Computed values

| crystal | symmetry | method | result |
|---|---|---|---|
| La5Ga2 | C2/c | PET-OMAD-S (machine-learned potential) | unit cell volume 797.2 Å³; number of atoms in the cell 28; volume per atom 28.47 Å³ |
| Mn2TiTaO6 | R3 | r2SCAN | volume of the unit cell (hexagonal axes) 336.0 Å³; number of atoms in the cell 30 |
| ZrTa4C5 | R-3m | PBE | conventional cell volume (hexagonal axes) 345.6 Å³; number of atoms in the cell 30; volume per atom 11.52 Å³ |
| Mn3NiSi2O8 | Imma | PBE+U | unit cell volume (56 atoms) 602.6 Å³ |
| SrS | Pm-3m | AFQMC | unit cell volume 47.60 Å³; number of formula units Z 1 |
| Rb3SeO4F | P-43m | SevenNet-0 (machine-learned potential) | cell volume V 199.1 Å³; number of atoms in the cell 9; volume per atom 22.13 Å³ |
| ordered In0.4Ga0.6P0.2Sb0.8 | R3m | WC | unit cell volume (hexagonal axes, 30 atoms) 893.5 Å³ |
| Bi15Sc16OsO48 | P1 | r2SCAN | cell volume V (Z = 1) 1084 Å³ |